First-principles data

Compound & Symmetry & Functional & Nearest-neighbour Ti–Cu distance [Å] & Nearest-neighbour Zr–Cu distance [Å] \\
\hline
orthorhombic Zr-Ti-Cu compound ZrTi2Cu & Immm, #71 & r2SCAN meta-GGA & 2.68 & 2.79 \\